Computed values

DFT (r2SCAN) gives GdBiO4 in #15 an elastic stiffness C46 of -1.3 GPa.
r2SCAN+rVV10 predicts that Y2Ag2Te3Se in #8 has an RMS atomic displacement (Te, a axis, 298 K) of 0.116 angstrom, an rms displacement of Te along the b axis at 298 K of 0.105 angstrom, a root-mean-square displacement of tellurium along the c axis at 298 K of 0.110 angstrom, an RMS atomic displacement (Se, a axis, 298 K) of 0.094 angstrom, an rms displacement of Se along the b axis at 298 K of 0.130 angstrom and a root-mean-square displacement of selenium along the c axis at 298 K of 0.108 angstrom.
rev-vdW-DF2 predicts that GeAs4STe6 in #164 has a heat of formation of 0.0 eV atom⁻¹.
hybrid DFT (HSE06) predicts that interstitial Cu in a-HfSiO4 (mean across sites) (remark: this method missed its lab check; a learned potential made the glass; often inside a band) has an ε_vert(+1→+2) − E_VBM of -0.08 eV and a vertical transition level (+1 → +2), depth below the conduction band minimum of 6.02 eV.
r2SCAN with HSE06 band edges gives a vacancy on the Se sublattice in GeIrSe in #4 (2a site at (0.15, 0.75, 0.62)) (remark: further charges may be stable) a (-/0) acceptor level below the conduction band of 0.28 eV and a (2-/-) double acceptor level below the conduction band of 0.24 eV.
DFT (r2SCAN) gives V3Ru4Ge in #166 a reflectance at 450 nm of 59 %, a reflectance at 550 nm of 62 %, a reflectance at 633 nm of 63 % and a reflectance at 650 nm of 64 %.
r2SCAN + spin-orbit coupling gives holes in Ca3GaN3 in P63/m (remark: The undoped crystal's own electrons and holes change the coefficient by 10 μV/K or more up to 10¹⁸ per cm³ at 900 K, and the second set's often at heavier doping and lower temperature too. Those values hang on the gap, and on giving electrons and holes the same relaxation time. r2SCAN usually makes a gap too narrow. HSE06 gives these bands a gap of 1.86 eV) a Seebeck coefficient at 600 K and a carrier concentration of 1e+18 cm⁻³ of 740 uV/K, a Seebeck coefficient at 600 K and a carrier concentration of 1e+19 cm⁻³ of 542 uV/K, a Seebeck coefficient at 600 K and a carrier concentration of 1e+20 cm⁻³ of 343 uV/K and a Seebeck coefficient at 600 K and a carrier concentration of 1e+21 cm⁻³ of 151 uV/K.
DFT (r2SCAN) predicts that a (11-1) slab of NaAlSi2O6 jadeite (top layer NaO, then SiO) has a position of filled surface states above the valence band edge of 1.87 eV, a lowest empty surface level below the bottom of the conduction band of 0.11 eV and a tensile surface stress τ averaged over in-plane directions of 0.1 N/m.
BEEF-vdW predicts that HfFe4Pt in #216 (parallel magnetic moments) has a magnetic moment of 1.4 μB per atom.
DFT (r2SCAN) predicts that LaRhPtIn2 in #129 has a N(E_F) of 0.55 per eV per atom.
r2SCAN+rVV10 gives P4/mmm CoPt(100) on top of Cc Cu2SiSe3(010) a smallest cross-interface atomic separation of 2.40 angstrom and an interfacial dipole of -0.0862 eV.
DFT (r2SCAN) gives scheelite-type KTcO4 in I41/a a lattice thermal conductivity along the a axis at room temperature from the Boltzmann transport equation with r2SCAN of 0.91 W/mK, a r2SCAN lattice thermal conductivity κ_L in the b direction at room temperature from the phonon Boltzmann equation of 0.91 W/mK, a lattice thermal conductivity along the c axis at room temperature (BTE, r2SCAN) of 0.89 W/mK, a thermal-conductivity-weighted median phonon mean free path at room temperature from r2SCAN BTE calculations of 6.3 nm, a mean κ_lat at room temperature with no phonon–isotope scattering (r2SCAN phonon BTE) of 0.90 W/mK and a r2SCAN BTE 4ph share of heat-carrying phonon scattering at room temperature of 26.6 %.